Task: estimate the r²SCAN+rVV10 result for C12H11N3OS [P-1].
Answer: hole effective mass at 28° from the a axis 3.7 m_e, effective mass of holes at an angle of 9° to [01−1] 6.7 m_e and effective mass of holes at an angle of 10° to [1−1−1] 12 m_e

Task: estimate the r2SCAN result for the Sr2SnO4(110) surface [P42/ncm] (O termination above Sr, from the bulk band edges).
Answer: E_vac − E_CBM 1.4 eV

Q: What does optB86b-vdW give for HfPS [P4/nmm]?
A: The formation enthalpy is -1.3 eV atom⁻¹.

Task: estimate the HSE06 result for FeF6 [C2/c].
Answer: high-frequency dielectric constant 2.28, RI 1.51, birefringence 0.185, sub-gap reflectivity R 0.041 and electronic polarizability volume 6.79 Å³ per formula unit

Task: estimate the r²SCAN+rVV10 result for C24H18Cl4N2O8 [P-1].
Answer: volume 10 Å³/atom

Q: What does r2SCAN give for Ca4Ni5P5 [Cmcm]?
A: The magnetization M is 0.0 Bohr magnetons per atom.

Task: estimate the PBEsol result for CaHe2HfF6 [Fm-3m].
Answer: volume 15 Å³/atom

Task: estimate the HSE06 result for the (11-20) surface of HgZnSeTe [P3m1] (4.3 Å film).
Answer: computed min. direct gap 2.692 eV